First-principles data

With DFT (PBEsol), we obtain for Na2TeO3 (P-3) a unit cell volume of 180.0 Å³ and a number of atoms in the cell of 12.

Calculations on GeGa2Se2Te2 (I-4m2) with DFT-LDA yield a cell volume V of 326.2 Å³ and a number of atoms in the cell of 14.

Calculations on Zr4AlC2As (P-6m2) with DFT (PBEsol) yield a cell volume of 132.1 Å³ and a number of atoms in the cell of 8.

Calculations on L12 Pt3In (Pm-3m) with DFT (PBE) yield a unit cell volume (4 atoms) of 66.33 Å³.

With DFT (PBEsol), we obtain for Mg3Te2Se (Immm) a cell volume of 286.8 Å³ and a number of formula units Z of 2.

Calculations on BiAsSe2 (R-3m) with DFT (PBEsol) yield a unit cell volume (hexagonal axes, Z = 3) of 313.1 Å³.

With DFT (PBEsol), we obtain for Ag2V3TiZr6 (Pmm2) (remark: doubtful) a unit cell volume (Z = 1) of 221.5 Å³ and a volume per atom of 18.46 Å³.

With DFT (PBEsol), we obtain for ScGe2TaO6 (Amm2) a cell volume (20 atoms) of 264.1 Å³.